Calculated properties

## KCa2PuBr8 (P2/m)
r²SCAN+rVV10 shifted to the HSE06 gap results
refractive index at 589 nm (at 30° from c): 1.71
refractive index at 589 nm (at 30° from a): 1.73
refractive index at 589 nm (along b): 1.74

## Ta5Nb3O12 (P1), (100) surface
DFT (r2SCAN) results
surface energy: 1.1 J/m²